## Ba2SrAg3Sb3 in P6322
r²SCAN+rVV10 results
net moment: 0.00 μB/formula unit